- monoclinic BaSr$_2$CaTe$_4$ (P2/m, No. 10), -0.5% biaxial strain in the (100) plane: HSE06 hybrid DFT theoretical band gap 2.35 eV
- triclinic Ca$_4$TiN$_4$ (P$\bar{1}$, No. 2): HSE06 hybrid DFT theoretical band gap 2.48 eV